## ZrSi$_{5}$C$_{6}$ (P3m1)
GFN1-xTB (tight binding) results
conventional cell volume: 146.1 Å³
number of formula units Z: 1

## Cu$_{2}$MnCr$_{3}$S$_{8}$ (Pmna)
r²SCAN results
unit cell volume (Z = 2): 476.3 Å³
volume per atom: 17.01 Å³

## LiCoMoO$_{4}$ (P4$_{1}$22)
PBE+U results
volume of the unit cell (Z = 4): 314.2 Å³

## AuZn2 (Fm-3m)
GGA-PBEsol results
unit cell volume: 215.2 Å³
number of atoms in the cell: 12

## Rb$_{6}$Au$_{4}$BrCl (I4/mmm)
GGA-PBEsol results
unit-cell volume: 777.6 Å³
number of atoms in the cell: 24
volume per atom: 32.40 Å³

## Ag$_{2}$InTe$_{3}$ (Cc)
r²SCAN results
unit cell volume: 790.6 Å³
number of formula units Z: 4

## HfTiN2 (P4/mmm)
PET-OMAD-S (machine-learned potential) results
cell volume V (4 atoms): 41.78 Å³

## CsBr$_{2}$F (Amm2)
r2SCAN+rVV10 results
volume of the unit cell (16 atoms): 554.9 Å³

## Al2SeSTe (Cc, monoclinic)
HSE results
conventional cell volume: 544.8 Å³
number of atoms in the cell: 20

## rubidium hexafluorotitanate (Rb$_{2}$TiF$_{6}$) (P$\bar{3}$m1)
r²SCAN results
volume of the unit cell (9 atoms): 144.3 Å³
volume per atom: 16.03 Å³

## AuAs$_{3}$O$_{8}$ (C2/m)
SevenNet-0 (machine-learned potential) results
unit cell volume: 366.2 Å³
number of formula units Z: 2

## Al$_{8}$O$_{7}$Cl$_{8}$ (Pmm2)
r2SCAN+rVV10 results
volume of the conventional unit cell: 350.3 Å³
number of atoms in the cell: 23

## Pd$_{2}$SnPbF$_{12}$ (R$\bar{3}$m)
HSE results
volume of the unit cell (hexagonal axes, Z = 3): 648.7 Å³
volume per atom: 13.52 Å³

## cesium strontium iodide (CsSrI$_{3}$) (P1)
GGA-PBE results
volume of the conventional unit cell: 274.6 Å³
number of formula units Z: 1

## tetragonal perovskite SRO (I4/mcm)
SCAN results
conventional cell volume: 242.4 Å³
number of atoms in the cell: 20

## HfZr$_{2}$CN$_{2}$ (I4mm)
PW91 results
volume of the unit cell: 148.4 Å³
number of atoms in the cell: 12

## Ta$_{3}$W$_{3}$Mo$_{2}$ (Immm)
PET-OMat-S (machine-learned potential) results
volume of the conventional unit cell (16 atoms): 268.1 Å³
volume per atom: 16.76 Å³

## InGa$_{3}$As$_{2}$Sb$_{2}$ (Pm)
DFT-LDA results
unit cell volume: 209.6 Å³
number of atoms in the cell: 8
volume per atom: 26.20 Å³

## SrCo$_{5}$P$_{3}$ (Cmcm)
r²SCAN results
conventional cell volume: 470.9 Å³
number of atoms in the cell: 36

## ordered Ga$_{0.5}$Al$_{0.5}$Sb (R3m)
GGA-PBE results
cell volume V (hexagonal axes, 12 atoms): 361.0 Å³

## La$_{3}$MgIn$_{2}$ (P4/mmm)
r²SCAN results
conventional cell volume (Z = 1): 188.0 Å³
volume per atom: 31.33 Å³

## Na3Bi2O6 (P2)
r²SCAN results
cell volume (22 atoms): 320.5 Å³

## Sc2HfZr3Al6 (C2)
r²SCAN results
unit-cell volume: 918.0 Å³
number of atoms in the cell: 48
volume per atom: 19.13 Å³

## Cs$_{2}$CuMnI$_{5}$Cl (Fmm2)
GGA-PBEsol results
unit cell volume: 1429 Å³
number of atoms in the cell: 40